Calculated properties

We ran r2SCAN+rVV10 on Sr3GdSb3 (strontium gadolinium antimonide) (Cc) and found that its volume is 33 Å³ per atom.